the magnesium scandium iridium germanide MgScIrGe in F-43m was studied in WC, where its cell volume (Z = 4) equals 253.2 Å³ and its volume per atom equals 15.83 Å³.
intermetallic Cu₅Pb in R32 was studied in DFT (r2SCAN), where its cell volume (hexagonal axes) equals 248.7 Å³, its number of atoms in the cell equals 18 and its volume per atom equals 13.82 Å³.